Computed values

| Compound | Space group | Method | Result |
|---|---|---|---|
| Y2PtGeRu2O12 | #149 | r²SCAN+rVV10 | volume of the unit cell 216.9 Å³; number of formula units Z 1 |
| YPu2 | P6/mmm | DFT (r2SCAN) | volume of the unit cell 87.93 Å³; number of atoms in the cell 3 |